Calculated properties

Within r2SCAN+rVV10 shifted to the HSE06 gap, TlTmGeCl6 in P312 is found to have a long-wavelength refractive index of 1.92, a high-frequency dielectric constant ε∞ of 3.68, a refractive index at 589 nm of 1.98, an optical birefringence (λ → ∞) of 0.030, an optical anisotropy Δn (589 nm) of 0.035 and a Vd of 22.

CrWF6 in R-3 (at a temperature of 600 K) was studied in r2SCAN+U, where its wavenumber below which modes carry 50% of the heat in a polycrystal with 100 nm grains equals 60 1/cm and its wavenumber below which modes carry 90% of the heat in a polycrystal with 100 nm grains equals 162 1/cm.

Within r2SCAN with spin–orbit coupling, hole carriers in Cs2GeCl6 in Fm-3m is found to have a thermoelectric power at 900 K and a carrier density of 1e+18 cm⁻³ of 834 μV/K, a thermoelectric power at 900 K and a carrier density of 1e+19 cm⁻³ of 636 μV/K, a thermoelectric power at 900 K and a carrier density of 1e+20 cm⁻³ of 438 μV/K and a thermoelectric power at 900 K and a carrier density of 1e+21 cm⁻³ of 239 μV/K.

Within r2SCAN, ordered InP0.4As0.6 in I-4m2 (remark: without LO-TO splitting) is found to have a highest-frequency Γ mode without LO–TO splitting of 316 1/cm.

A randomly mixed alloy of MoS1.256O0.744 in R3m was studied in r2SCAN+rVV10, where its formation enthalpy equals -1.3 eV atom⁻¹.

MnCr2RuO8 in Cmmm was studied in r2SCAN+U, where its main component Vzz of the EFG tensor at Mn equals -4.03 ×10²¹ V/m², its manganese electric field gradient (EFG) asymmetry parameter equals 0.30, its unsigned quadrupole coupling constant (QCC) of Mn equals 32.1 MHz, its Mn NQR frequency ν_NQR (highest line) equals 9.47 MHz, its main component Vzz of the EFG tensor at Cr equals -4.28 ×10²¹ V/m² and its chromium electric field gradient (EFG) asymmetry parameter equals 0.95.

Within HSE06 with spin–orbit coupling, electrons in the conduction band of NaAsF6 in Fm-3m is found to have a maximum power factor divided by relaxation time at 300 K of 3.7 ×10¹⁰ W/(m K² s), a maximum power factor divided by relaxation time at 600 K of 10 ×10¹⁰ W/(m K² s) and a maximum power factor divided by relaxation time at 900 K of 17 ×10¹⁰ W/(m K² s).

Within r2SCAN, MgIr2B2 in Fddd is found to have a C44 of 49.3 GPa, a C55 of 79.6 GPa and a C66 of 84.4 GPa.

La3InTe2 in C2/m was studied in r2SCAN, where its formation enthalpy equals -1.4 eV atom⁻¹.

Ba4GeP in P4/mmm was studied in r2SCAN, where its compression modulus equals 27 GPa.

Within r2SCAN with HSE06 band edges, a missing barium atom (V_Ba) in Ba2LaTaO6 in P2_1/c (remark: further charges may be stable) is found to have a number of unpaired electrons per defect of charge +2 of 0.00, a number of unpaired electrons per defect of charge -1 of 1 and a number of unpaired electrons per defect of charge -2 of 0.00.

CoPd4Pt in C2/m was studied in r2SCAN, where its C11 equals 309 GPa, its C12 equals 149 GPa, its C13 equals 126 GPa, its C22 equals 296 GPa, its C23 equals 127 GPa and its C33 equals 326 GPa.

Cs2CeHo2S6 in C2/m was studied in r2SCAN+rVV10, where its formation enthalpy equals -2.1 eV atom⁻¹.

Within r2SCAN, Co6Ga5Al in Cmmm is found to have a shear elastic modulus of 95.5 GPa, a Young's modulus of elasticity of 244 GPa, a Poisson ratio of 0.28, a volumetric mass density of 8.71 g cm⁻³, a bulk modulus B of 183 GPa and a universal anisotropy index A^U of 0.85.

Within r2SCAN, Ba2YbNbO6 in Fm-3m is found to have an E_VBM − E_VBM(opposite spin) of 0.45 eV and a fully spin-polarised energy range at the bottom of the conduction band of 2.07 eV.

Within r2SCAN with HSE06 band edges, substitutional beryllium on the aluminum site (Be_Al) in Rh2O3(II)-type Al2O3 (remark: further charges may be stable) is found to have a 0–0 transition energy for electron capture starting from charge state 0 of 5.39 eV, a Franck–Condon shift for electron capture at charge 0 of 1.50 eV, an average phonon energy for electron capture in charge state 0 of 78 meV, a lower limit of the Huang-Rhys parameter for electron capture at q = 0 of 19.3, a classical electron capture barrier ΔEb (initial charge 0) of 2.51 eV and a peak photon energy emitted if electron capture by the 0 charge state is radiative of 3.88 eV.

Within r2SCAN, CuPO3 in R-3 is found to have an energy separation between the two highest valence bands of 0.00 eV.

Sr16Ge15VO48 in Fm-3m was studied in r2SCANh, where its volumetric mass density equals 6.29 g cm⁻³ and its decomposition energy (negative if stable) equals 76 meV/atom.

Hf2ZrN4 in Pnma was studied in r2SCAN+rVV10, where its volumetric mass density equals 10.40 g cm⁻³, its decomposition energy (negative if stable) equals 51 meV/atom and its atomization energy per atom equals 7.39 eV atom⁻¹.

TiCoNiAl in Pmmm was studied in PET-OMat-S (machine-learned potential), where its atomic volume equals 13 Å^3/atom.

ferroelectric orthorhombic HfO2 (100) with a hexagonal Zr (10-10) overlayer was studied in r2SCAN+rVV10 (remark: this method failed a lab check: work of separation), where its ideal work of separation equals 2.64 J/m².

Within r2SCAN, interstitial zinc diffusion in bulk 2H-MoS2 in P6_3/mmc (q=+2) is found to have a (0 0 1) in-plane migration barrier of 0.49 eV.

Within r2SCAN, Y5PtAu4 in P4/mmm is found to have a wavelength of the dip in reflectivity of 400 nm and a dip reflectance of 29 %.

Ti2Fe2RuIrAl2 in P-4m2 was studied in r2SCAN, where its atomic volume equals 13 Å^3/atom.